Simulation summary

Compound	Space group	Theory	Result
Sc3CBi	Cmcm	r2SCAN meta-GGA	energy above the ground-state hull 19 meV per atom; cohesion energy 5.14 eV atom⁻¹; D(EF) 0.61 per eV per atom; bare electronic specific heat coefficient γ 7.25 mJ/(mol K²); calculated density 5.98 g/cm3; heat of formation with spin-orbit effects included -0.730 eV atom⁻¹
GaRhCoFe	F-43m	r2SCAN meta-GGA	energy above the ground-state hull 68 meV per atom; cohesion energy 4.82 eV atom⁻¹; D(EF) 0.19 per eV per atom; bare electronic specific heat coefficient γ 1.80 mJ/(mol K²); calculated density 9.47 g/cm3
Cu12Ca	I4/mmm	r2SCAN meta-GGA	energy above the ground-state hull 27 meV per atom; cohesion energy 3.78 eV atom⁻¹; D(EF) 0.31 per eV per atom; bare electronic specific heat coefficient γ 9.4 mJ/(mol K²); calculated density 7.90 g/cm3
ZnIr2Ge	P4/mmm	r2SCAN meta-GGA	energy above the ground-state hull 112 meV per atom; cohesion energy 5.08 eV atom⁻¹; D(EF) 0.31 per eV per atom; bare electronic specific heat coefficient γ 2.92 mJ/(mol K²); calculated density 15.71 g/cm3; heat of formation with spin-orbit effects included -0.156 eV atom⁻¹